{"formula": "Li2H6PtO6", "sg": "#147", "xc": "r²SCAN+D3(BJ)", "volume of the unit cell (15 atoms) [Å³]": 108.6}
{"formula": "Hf6C", "sg": "#162", "xc": "r²SCAN", "unit cell volume (Z = 1) [Å³]": 140.7}
{"formula": "Sn3GeO8", "sg": "#10", "xc": "MACE-MPA-0 (machine-learned potential)", "unit cell volume [Å³]": 142.0, "number of atoms in the cell": 12}
{"formula": "Nd2MnO4", "sg": "I4/mmm", "xc": "SevenNet-0 (machine-learned potential)", "volume of the unit cell (14 atoms) [Å³]": 202.4, "volume per atom [Å³]": 14.46}
{"formula": "BaCu2InSe4", "sg": "#121", "xc": "r²SCAN+rVV10", "unit cell volume [Å³]": 398.4, "number of formula units Z": 2, "volume per atom [Å³]": 24.90}
{"formula": "Cs2NaYCl6 (cesium sodium yttrium chloride)", "sg": "#225", "xc": "SevenNet-l3i5 (machine-learned potential)", "volume of the unit cell [Å³]": 1299, "number of formula units Z": 4}
{"formula": "ZnAlN", "sg": "#156", "xc": "r²SCAN", "unit cell volume (78 atoms) [Å³]": 959.4, "volume per atom [Å³]": 12.30}
{"formula": "Y6InP2Se3", "sg": "C2/m", "xc": "r²SCAN", "unit cell volume [Å³]": 592.3, "number of atoms in the cell": 24, "volume per atom [Å³]": 24.68}